- CoNi (R-3m): PBEsol+DMFT coefficient of the T-linear term in the electronic heat capacity 32.20 mJ/(mol K²)
- SrMgSb2 (P4/nmm): r2SCAN+rVV10 ΔE_hull 27 meV atom⁻¹, cohesion energy 3.20 eV atom⁻¹, D(E_F) 0.18 per eV per atom, unenhanced Sommerfeld coefficient γ 1.68 mJ/(mol K²), ρ 4.98 g/cc, heat of formation with spin-orbit effects included -0.863 eV atom⁻¹
- BaSrPdPt (Amm2): r2SCAN ΔE_hull 23 meV atom⁻¹, cohesion energy 4.13 eV atom⁻¹, D(E_F) 0.09 per eV per atom, unenhanced Sommerfeld coefficient γ 0.88 mJ/(mol K²), ρ 7.72 g/cc, heat of formation with spin-orbit effects included -0.691 eV atom⁻¹
- ordered Ge0.25Sn0.75O2 (Pmmm): PBEsol lowest zone-centre optic mode frequency (negative when imaginary) 84.46 cm⁻¹, average linear thermal expansion coefficient at 300 K 4.120 ppm/K, Grüneisen γ(300 K) 0.892, isobaric heat capacity at 300 K 56.19 J/(mol K), 298.15 K entropy 54.84 J/(mol K)
- Cs2AlU3O12 (R-3m): r2SCAN ΔE_hull 55 meV atom⁻¹, cohesion energy 6.07 eV atom⁻¹, D(E_F) 0.43 per eV per atom, unenhanced Sommerfeld coefficient γ 18.2 mJ/(mol K²), ρ 6.38 g/cc, heat of formation with spin-orbit effects included -3.050 eV atom⁻¹
- TiIrCuIn (F-43m), biaxially strained by +0.8% in the (111) plane: PBEsol+DMFT coefficient of the T-linear term in the electronic heat capacity 8.672 mJ/(mol K²)
- PdZnIn (Cmcm): r2SCAN ΔE_hull 28 meV atom⁻¹, cohesion energy 3.10 eV atom⁻¹, D(E_F) 0.27 per eV per atom, unenhanced Sommerfeld coefficient γ 1.92 mJ/(mol K²), ρ 9.20 g/cc
- CrPd2Pt (P4/mmm): r2SCAN ΔE_hull 12 meV atom⁻¹, cohesion energy 4.57 eV atom⁻¹, D(E_F) 1.22 per eV per atom, unenhanced Sommerfeld coefficient γ 11.48 mJ/(mol K²), ρ 12.91 g/cc, heat of formation with spin-orbit effects included -0.224 eV atom⁻¹
- LiClO4·H2O (C2/c): r2SCAN isochoric heat capacity C_V at T = 50 K 28.8 J/(mol K), isochoric heat capacity C_V at T = 100 K 63.0 J/(mol K), isochoric heat capacity C_V at T = 200 K 105.3 J/(mol K), isochoric heat capacity C_V at T = 298 K 133.2 J/(mol K), isochoric heat capacity C_V at T = 600 K 176.4 J/(mol K), isochoric heat capacity C_V at T = 1000 K 197.1 J/(mol K)
- NiPdSn8 (C222): PBEsol+DMFT coefficient of the T-linear term in the electronic heat capacity 7.51 mJ/(mol K²)
- ZrPt2In7 (I4/mmm): r2SCAN ΔE_hull 18 meV atom⁻¹, cohesion energy 3.87 eV atom⁻¹, D(E_F) 0.29 per eV per atom, unenhanced Sommerfeld coefficient γ 6.8 mJ/(mol K²), ρ 9.69 g/cc, heat of formation with spin-orbit effects included -0.473 eV atom⁻¹
- BaLa4Al5 (P4/mmm): r2SCAN ΔE_hull 133 meV atom⁻¹, cohesion energy 3.88 eV atom⁻¹, D(E_F) 0.42 per eV per atom, unenhanced Sommerfeld coefficient γ 9.9 mJ/(mol K²), ρ 4.71 g/cc
- BaP2O6 (barium metaphosphate) (P2_12_12_1): r2SCAN isochoric heat capacity C_V at T = 50 K 34.2 J/(mol K), isochoric heat capacity C_V at T = 100 K 70.2 J/(mol K), isochoric heat capacity C_V at T = 200 K 116.1 J/(mol K), isochoric heat capacity C_V at T = 298 K 145.8 J/(mol K), isochoric heat capacity C_V at T = 600 K 191.7 J/(mol K), isochoric heat capacity C_V at T = 1000 K 210.6 J/(mol K)
- HfTi2PdN (P4/mmm): r2SCAN ΔE_hull 62 meV atom⁻¹, cohesion energy 6.01 eV atom⁻¹, D(E_F) 0.47 per eV per atom, unenhanced Sommerfeld coefficient γ 5.50 mJ/(mol K²), ρ 8.91 g/cc, heat of formation with spin-orbit effects included -1.087 eV atom⁻¹
- YNiSi3 (Cmmm): r2SCAN, quasi-harmonic to first order, at constant pressure, with the electrons' part, if any heat capacity at constant pressure at 300 K (r2SCAN) 111.5 J/(mol K)
- HfTi2PtAu2Al3 (Amm2): PBEsol+DMFT coefficient of the T-linear term in the electronic heat capacity 10.098 mJ/(mol K²)